crystal; symmetry; functional; result
rhombohedral elemental sulfur; -; BEEF-vdW; "unit-cell volume (hexagonal axes) 535.7 Å³; number of atoms in the cell 18"
HfGeO4; Cmmm; DFT (r2SCAN); "unit-cell volume 130.8 Å³; number of atoms in the cell 12"
galena (lead monosulfide); -; DFT (PBEsol); unit-cell volume (8 atoms) 205.7 Å³
monoclinic PuAc2K3O6; C2/m, monoclinic; DFT (r2SCAN); "unit-cell volume (24 atoms) 460.8 Å³; volume per atom 19.20 Å³"
Mg2In2IBr3Cl2; Fmmm; DFT (r2SCAN); unit-cell volume (40 atoms) 1167 Å³
tetragonal InCuTiMg; P4mm, tetragonal; hybrid DFT (HSE06); unit-cell volume (Z = 1) 70.84 Å³
YRhZn3; P21/m; DFT (r2SCAN); unit-cell volume (10 atoms) 169.1 Å³
tetragonal AlMg2AgSe4; I-42m, tetragonal; DFT (r2SCAN); "unit-cell volume 407.2 Å³; number of atoms in the cell 16; volume per atom 25.45 Å³"
hexagonal SrNaP; P-62m, hexagonal; PBE+D3; "unit-cell volume 227.4 Å³; number of atoms in the cell 9"
rhombohedral Cr3FeS8; R-3, rhombohedral; MACE-MPA-0 (machine-learned potential); unit-cell volume (hexagonal axes, Z = 3) 538.7 Å³
MnNi2In3; P4/mmm; DFT (r2SCAN); "unit-cell volume (6 atoms) 96.69 Å³; volume per atom 16.12 Å³"
tetragonal PdNb; P4/mmm, tetragonal; DFT (r2SCAN); "unit-cell volume 32.18 Å³; number of atoms in the cell 2"
orthorhombic Cr3Co2O12; C222, orthorhombic; r2SCAN+U; "unit-cell volume 508.6 Å³; number of atoms in the cell 34"
monoclinic Ac2PbCaO6; P21/c, monoclinic; DFT (r2SCAN); "unit-cell volume 314.8 Å³; number of formula units Z 2; volume per atom 15.74 Å³"
La3RuGa; Fmmm; DFT (PBEsol); "unit-cell volume 1013 Å³; number of formula units Z 8"
rhombohedral Al4CuRu; R-3m, rhombohedral; PET-OMat-S (machine-learned potential); unit-cell volume (hexagonal axes, 18 atoms) 299.1 Å³